W2B7 in P-3m1, trigonal
functional: r2SCAN meta-GGA
R(58.4 nm) from TDDFT: 48.0 %
R(30.4 nm) from TDDFT: 0.63 %
TDDFT absorption depth at 58.4 nm: 6.4 nm
TDDFT absorption depth at 30.4 nm: 26.7 nm

IrCu2Al3 in P4/mmm, tetragonal
functional: GGA-PBEsol
B0: 161 GPa

chromium antimony trisulfide in Pnma, orthorhombic, transition: Curie
functional: PBE force theorem, mean field
Curie temperature TC in the mean-field approximation (force theorem): 111 K

NbRu2Ta in Fm-3m, cubic
functional: WC
theoretical band gap: 0.00 eV

KBeAs in P-6m2, hexagonal
functional: r2SCAN meta-GGA
theoretical density: 3.01 g/cm3
atomization energy per atom: 3.04 eV per atom

Ti2AlB2 in P-6m2
functional: PET-MAD, quasi-harmonic to first order (on a structure that the potential relaxed and DFT didn't)
average linear thermal expansion coefficient at 300 K (machine-learning potential): 10.1 ppm/°C
mean αL (ML potential, 300–1000 K): 12.0 ppm/°C
linear thermal expansion coefficient along the a axis at 300 K from a machine-learning potential: 9.8 ppm/°C
linear thermal expansion coefficient along the b axis at 300 K from a machine-learned potential: 9.8 ppm/°C
MLIP-predicted c-axis CTE at 300 K: 10.7 ppm/°C

YTeSeS in Cmcm, orthorhombic
functional: r2SCAN+rVV10
V/N: 24.2 Å³/atom

rock salt lead(II) telluride, +1% biaxial strain in the (001) plane
functional: GGA-PBEsol
remark: doubtful
average electronic part of the relative permittivity: 29.34
static refractive index n(0) averaged over directions: 5.417
expt.: unstrained PbTe (Fm-3m): electronic permittivity = 31.8, refractive index = 5.73 (extrapolated to infinite wavelength)